FePt5Ga2 [Cmmm, orthorhombic], (311) slab by r²SCAN → work function Φ 4.89 eV